DFT results

With DD-RSH-CAM, we obtain for a vacant N site in orthorhombic Ca₃AsN (remark: further charges may be stable) a (+2/+1) thermodynamic transition level above the valence band edge of 0.95 eV, a (+2/+1) thermodynamic transition level below the conduction band edge of 0.97 eV, a (+1/0) thermodynamic transition level above the valence band edge of 1.92 eV and a (+1/0) thermodynamic transition level below the conduction band edge of 0.00 eV. With r2SCAN+rVV10, we obtain for F-43m GaAs(110) on Fd-3m Si(110), fit 3 a work of separation (WoS) of 1.85 J/m2, a minimum atom–atom separation across the interface of 2.39 Å and a dipole at the interface of -0.34 eV. With DFT-r2SCAN, we obtain for AuPdTi₂ (space group P4/mmm) a hyperbolic bandwidth of 0.00 eV and an interband ε2 averaged over 800–2500 nm of 32. With DFT-r2SCAN, we obtain for Ca2RhCu (space group P21/m) a bare plasma frequency ωpl of 2.63 eV, a root mean square (RMS) electron velocity on the Fermi surface of 4.00 ×10⁵ m/s, a ρλ of 31.5 ×10⁻¹⁶ Ω m², a min. plasma freq. of 2.25 eV, a highest plasma frequency ωp in any direction of 2.89 eV and a figure of merit ρλ along the optimal transport axis of 23.7 ×10⁻¹⁶ Ω m². With r2SCAN+rVV10, we obtain for the (001) facet of K₂CdSbS₄H (space group P1̄) (outermost layer K, subsurface Sb, from the bulk band edges) a surface IP of 4.7 eV. Calculations on La₄SrSi₃O₁₃ (space group P6₃) with DFT-r2SCAN yield a bulk elastic modulus of 123 GPa. Calculations on the (112) facet of Sn₂NiBaGe (space group I4mm) (outermost layer Ni, subsurface BaSn₂) with DFT-r2SCAN yield a WF of 3.5 eV. Calculations on PdSn3 (space group Cmce) with DFT-r2SCAN yield an average Bader volume per Pd atom of 19.8 Å³ and an average Bader volume per Sn atom of 24.0 Å³.